First-principles data

- ordered Mg0.25Cd0.75S0.5Se0.5 in R3m: DFT-HSE06 unit-cell volume (hexagonal axes) 503.4 Å³, number of atoms in the cell 24, volume per atom 20.98 Å³
- NiAs-type BaO: DFT-PBEsol unit-cell volume 79.45 Å³, number of formula units Z 2
- YIn3N4 in C2/m: DFT-PBE unit-cell volume (Z = 4) 436.2 Å³, volume per atom 13.63 Å³
- HfNb2Cr2N5 in Imm2: MACE-MPA-0 (machine-learned potential) unit-cell volume 209.4 Å³, number of atoms in the cell 20